{"compound": "O incorporated into Al₄₄Ga₄N₄₈", "method": "HSE (32% exact exchange)", "excess energy over the unstrained binary constituents [meV per cation]": 3}